{"formula": "PtSn2S6", "sg": "No. 12", "case": "2D form, 2 layers thick", "xc": "r2SCAN+D3(BJ)", "energy of cleavage [J/m^2]": 0.33}
{"formula": "hexagonal BiK3", "sg": "No. 194", "case": "external pressure of 1 GPa", "xc": "HSE06@PBE", "calculated electronic band gap [eV]": 0.71}
{"formula": "orthorhombic NiGe", "case": "(001)-plane biaxial strain: -3%, cell clamped out of plane", "xc": "HSE06", "remark": "without LO-TO splitting", "ω_max(Γ) [cm⁻¹]": 309}
{"formula": "BiAlPd2Zr2", "sg": "No. 122", "case": "positive charge carriers (holes)", "xc": "HSE06+SOC", "peak thermoelectric power factor per relaxation time at 300 K [×10¹⁰ W/(m K² s)]": 15, "peak thermoelectric power factor per relaxation time at 600 K [×10¹⁰ W/(m K² s)]": 36, "peak thermoelectric power factor per relaxation time at 900 K [×10¹⁰ W/(m K² s)]": 47}
{"formula": "Nb3MnO8", "sg": "No. 8", "xc": "r2SCAN+U", "mean Bader effective charge Q_B of Mn [e]": 1.58, "mean Bader effective charge Q_B of Nb [e]": 2.75, "mean Bader effective charge Q_B of O [e]": -1.23}
{"formula": "Co10BaAs6", "sg": "No. 62", "xc": "r²SCAN", "maximum sphere-projected spin moment [Bohr magnetons]": 1.65, "average spin splitting within 1 eV below the valence band maximum [eV]": 0.009, "average spin splitting in the lowest 1 eV of unoccupied states [eV]": 0.010, "total energy of the lowest non-AM ordering minus that of the lowest AM ordering [meV per magnetic atom]": 3.4}
{"formula": "Bi2PtLa6", "sg": "No. 189", "xc": "r2SCAN+rVV10", "La 5d electron count per atom (filled states)": 2.2, "occupied La 5d band centre relative to E_F [eV]": -1.60, "La 4f electron count per atom (filled states)": 0.1, "occupied La 4f band centre relative to E_F [eV]": -1.42, "Pt 5d electron count per atom (filled states)": 8.8, "occupied Pt 5d band centre relative to E_F [eV]": -3.55}
{"formula": "ZnHfO3", "sg": "Amm2", "xc": "G0W0+BSE", "binding energy of the lowest Q = 0 exciton [eV]": 0.762, "refractive index n at 589 nm with electron-hole interaction": 1.821}
{"formula": "Sc4PtCu2Ag", "sg": "R-3m", "xc": "r²SCAN", "ratio of absorption cross-section to particle volume for a small sphere suspended in water at wavelengths of 400 to 700 nm [μm²/μm³]": 28, "ratio of absorption cross-section to particle volume for a small sphere suspended in water at wavelengths of 700 to 1350 nm [μm²/μm³]": 7.6}
{"formula": "Pt2Pd3Sb2", "sg": "No. 12", "xc": "r²SCAN", "zz component of the Sb electric-field-gradient tensor in its principal axis system [×10²¹ V/m²]": -6.03, "asymmetry parameter of the electric field gradient at Sb": 0.38, "magnitude of C_Q(Sb) [MHz]": 79.2, "highest-frequency Sb NQR line [MHz]": 23.1}
{"formula": "ScPd3 (100) (Pm-3m) contact on Sb2Se3 (100) (Pnma)", "xc": "r2SCAN+rVV10 with HSE06 band edges", "remark": "this method failed a lab check: a barrier's change between two metals on one substrate", "barrier height Φ_Bn [eV]": 0.00, "barrier height Φ_Bp [eV]": 1.34}
{"formula": "Rh8FeCo", "sg": "Cmmm", "xc": "PBEsol", "formation energy per atom [eV per atom]": 0.01}
{"formula": "NbTiPt6", "sg": "P4/mmm", "xc": "PBEsol", "formation energy per atom [eV per atom]": -0.70}
{"formula": "AlZrSr2O6", "sg": "No. 225", "case": "using the Sr2TiAlO6 cell parameters", "xc": "r²SCAN", "near-Fermi-level density of states (DOS, window half-width ≈ 0.2 eV) [states/eV per atom]": 0.428}
{"formula": "TiCsI3", "sg": "No. 194", "case": "(10-10) plane strained biaxially by -1%", "xc": "MACE-MPA-0 (machine-learned potential)", "strain energy [meV atom⁻¹]": 0.693, "direction-averaged in-plane stress σ_ip (positive for tension) [GPa]": -0.272}
{"formula": "ordered Mg0.25Zn0.75S", "sg": "No. 6", "xc": "r²SCAN", "remark": "signs depend on the cell's orientation", "piezoelectric strain tensor component d11 [pC/N]": -3.4, "piezoelectric strain tensor component d12 [pC/N]": 1.8, "piezoelectric strain tensor component d13 [pC/N]": 2.1, "piezoelectric strain tensor component d15 [pC/N]": 0.0, "piezoelectric strain tensor component d24 [pC/N]": 3.4, "piezoelectric strain tensor component d26 [pC/N]": 5.8}
{"formula": "TiS2 (0001) (P-3m1)/Ba2ZrS4 (001) (I4/mmm)", "xc": "r2SCAN+rVV10", "ideal work of separation [J/m^2]": 0.43, "shortest distance across the interface [Å]": 3.11, "interfacial dipole [eV]": 1.49}
{"formula": "C8H5F3N2", "sg": "No. 145", "xc": "r2SCAN+rVV10", "hull distance [meV atom⁻¹]": 294, "atomisation energy per atom [eV per atom]": 5.14, "ρ [g cm⁻³]": 1.68}
{"formula": "Al2O3 (0001) (R-3c)/Sb2Se3 (100) (Pnma)", "xc": "r2SCAN+rVV10 with HSE06 band edges", "VBM of Al2O3 relative to Sb2Se3 [eV]": -0.90, "CBM of Al2O3 relative to Sb2Se3 [eV]": 5.95}
{"formula": "FeTiGe", "sg": "No. 189", "xc": "r2SCAN+DMFT at 600 K with a fixed double counting", "minimum of the magnetic-ion character at the VBM and at the CBM (DMFT, 0 if gapless or if the gap is set by a wide band) [%]": 0.00, "average long-lived magnetic moment of the Fe atoms from DMFT [Bohr magnetons]": 0.92}
{"formula": "In2Ir2Lu3Dy5", "sg": "No. 216", "xc": "r²SCAN", "remark": "4f moments left out", "magnetic moment per atom [Bohr magnetons per atom]": 0.00}
{"formula": "InGaAl2N4", "sg": "I-42m", "case": "-1.2% biaxial strain in the (001) plane", "xc": "PBEsol", "remark": "without LO-TO splitting", "ω_max(Γ) [cm⁻¹]": 673}
{"formula": "Ba4Ge3O10", "sg": "No. 139", "case": "ε_[110] = -0.75%, uniaxial", "xc": "PBEsol", "strain energy [meV atom⁻¹]": 0.581, "applied uniaxial stress (σ > 0 for tension) [GPa]": -1.918}
{"formula": "In2Zn2RbF7", "sg": "No. 155", "xc": "r2SCAN shifted to the HSE06 gap", "n_∞": 1.78, "optical dielectric constant": 3.17, "optical constant n at 589 nm": 1.91, "birefringence Δn at long wavelengths": 0.198, "birefringence Δn at 589 nm": 0.309, "photon energy hν at the 1 per micron onset of direct absorption [eV]": 2.95}
{"formula": "TiMg6O8", "sg": "No. 225", "case": "conduction-band electrons", "xc": "HSE06+SOC", "peak thermoelectric power factor per relaxation time at 300 K [×10¹⁰ W/(m K² s)]": 27, "peak thermoelectric power factor per relaxation time at 600 K [×10¹⁰ W/(m K² s)]": 31, "peak thermoelectric power factor per relaxation time at 900 K [×10¹⁰ W/(m K² s)]": 29}
{"formula": "Fe2Zr4Hf3", "sg": "No. 2", "xc": "r²SCAN", "zz component of the Fe electric-field-gradient tensor in its principal axis system [×10²¹ V/m²]": 3.94, "asymmetry parameter of the electric field gradient at Fe": 0.86}
{"formula": "NbZrN", "sg": "No. 129", "xc": "r²SCAN", "shear modulus [GPa]": 105, "Young's modulus (Y) [GPa]": 271, "Poisson ratio": 0.28, "ρ [g cm⁻³]": 7.58, "bulk modulus B [GPa]": 208, "universal anisotropy": 0.10}
{"formula": "PtCuAu3", "sg": "C2/c", "xc": "r²SCAN", "optical dielectric constant (real part, 633 nm)": -7.9, "imaginary dielectric function ε_2(633 nm)": 15}
{"formula": "In5Rh6La", "sg": "No. 65", "xc": "r²SCAN", "atomic volume [Å^3/atom]": 17.5}
{"formula": "Ga7Se10", "sg": "R32", "case": "interstitial H", "xc": "r2SCAN+rVV10 with HSE06 band edges", "ZPL energy for hole capture by the -1 charge state [eV]": 1.68, "Franck-Condon shift d_FC for capture of a hole by a center of charge -1 [eV]": 0.94, "emission peak energy for radiative hole capture in charge state -1 [eV]": 0.75, "full width at half maximum of the emission band at 300 K for hole capture at charge -1 [eV]": 0.57}
{"formula": "3R-RhCuO2", "case": "temperature: 300", "xc": "HSE06", "κ_L along the highest-κ_L direction (BTE, HSE06, 300 K) [W/(m·K)]": 117.38, "average lattice thermal conductivity without isotope scattering at 300 K from the Boltzmann transport equation using HSE06 [W/(m·K)]": 116.32, "HSE06-BTE ratio of four-phonon to total scattering for heat-conducting modes at T = 300 K [%]": 12.4, "HSE06 BTE mean free path Λ_50 at 50% thermal conductivity accumulation at 300 K [nm]": 149.6, "a-axis lattice thermal conductivity at 300 K (BTE, HSE06) [W/(m·K)]": 117.38, "bb component of the lattice thermal conductivity tensor at 300 K (BTE with HSE06 force constants) [W/(m·K)]": 117.38}
{"formula": "O", "sg": "No. 67", "xc": "HSE06+D3(BJ)", "remark": "doubtful: it relaxed to a cell whose proportions differ from the given one's by over 8%", "calculated electronic band gap [eV]": 2.07}